cubic In₃GaO₆ (Ia3̄) by HSE06 hybrid DFT → formation energy per atom -1.67 eV/atom
monoclinic yttrium zirconate (C2/m) by HSE06 hybrid DFT → calculated smallest direct gap 6.03 eV, calculated electronic band gap Eg with SOC included 5.98 eV
triclinic Ti₅N₄ (P1̄) by r2SCAN meta-GGA → net magnetization 0.00 μ_B/atom
Ag2PbNpCl8 (P-1) by r²SCAN+rVV10 → hole mass along an axis tilted 6° from [110] 0.97 m_e, hole effective mass mh* at 12° from the (001) normal 1.1 m_e, hole mass along an axis tilted 12° from [11̄0] 15 m_e